DFT results

B2 CoAl was studied in mBEEF, where its volume of the conventional unit cell (Z = 1) equals 22.25 Å³ and its volume per atom equals 11.12 Å³. Within r2SCAN+rVV10, Sc3AlO6 (Ia-3) is found to have a cell volume (Z = 8) of 880.0 Å³. Within r²SCAN, Cs4C5O11(CO3) (P1) is found to have a cell volume V (Z = 1) of 469.4 Å³. Within mBEEF, WFe2AuN (P4/mmm) (remark: not the ground state) is found to have a conventional cell volume of 62.01 Å³ and a number of formula units Z of 1. Within r2SCAN+rVV10, NaZnN (F-43m) is found to have a cell volume V (12 atoms) of 145.1 Å³ and a volume per atom of 12.09 Å³. Within BLYP, hcp Cu is found to have a unit cell volume (2 atoms) of 24.95 Å³. Within PBE, Ni3Pd3Sn2 (Pmm2) is found to have a cell volume V of 118.8 Å³ and a number of atoms in the cell of 8. NiMn5Ga2O12 (P-1) was studied in r²SCAN, where its unit cell volume (20 atoms) equals 192.8 Å³. Within r²SCAN, CrTiN2 (R-3m) is found to have a unit cell volume (hexagonal axes) of 110.0 Å³ and a number of formula units Z of 3. Within MACE-MPA-0 (machine-learned potential), AgInSe2O8 (C2/m) is found to have a volume of the unit cell of 389.2 Å³ and a number of formula units Z of 2. NiAg2Al5 (Pmm2) was studied in PBEsol, where its unit cell volume (8 atoms) equals 121.7 Å³ and its volume per atom equals 15.22 Å³. Within r²SCAN, triclinic CuWO4 (P-1) is found to have a unit cell volume (12 atoms) of 133.6 Å³ and a volume per atom of 11.13 Å³. MgIn4Sb4S (R3m) was studied in PET-OMat-S (machine-learned potential), where its conventional cell volume (hexagonal axes) equals 1024 Å³ and its number of atoms in the cell equals 30. Y3Ge (Cmcm) was studied in r²SCAN, where its unit-cell volume (16 atoms) equals 457.8 Å³. Within PET-MAD-S 1.6 (machine-learned potential), Li2InAlSe4 (I-4) is found to have a cell volume of 396.0 Å³ and a number of formula units Z of 2. Within r²SCAN, Cs6CdSe4 (P63mc) is found to have a unit-cell volume of 941.6 Å³, a number of atoms in the cell of 22 and a volume per atom of 42.80 Å³. LiTl4I5 (R-3m) was studied in r2SCAN+rVV10, where its volume of the conventional unit cell (hexagonal axes, 30 atoms) equals 1162 Å³ and its volume per atom equals 38.72 Å³. Ga3AlBAs5 (R3m) was studied in GFN1-xTB (tight binding), where its unit cell volume (hexagonal axes, 30 atoms) equals 639.3 Å³ and its volume per atom equals 21.31 Å³. Within HSE06, Ba3Hf3Sb2P4 (P-1) is found to have a volume of the unit cell of 323.4 Å³ and a number of formula units Z of 1. Y4N2S2Se (C2/m) was studied in PBEsol, where its unit cell volume (18 atoms) equals 381.0 Å³. PbSi6CGe6 (Cm) was studied in PET-OMAD-S (machine-learned potential), where its volume of the conventional unit cell (Z = 2) equals 565.1 Å³. Within CHGNet 0.3.0+D3(BJ) (machine-learned potential), NiBr2 (R-3m) is found to have a unit cell volume (hexagonal axes) of 197.4 Å³ and a number of formula units Z of 3. Ti3MoWRh (I4/mmm) was studied in r²SCAN, where its volume of the unit cell equals 370.7 Å³ and its number of atoms in the cell equals 24. Within LDA, NiCl2 (P63mc) is found to have a cell volume V of 107.8 Å³, a number of atoms in the cell of 6 and a volume per atom of 17.96 Å³.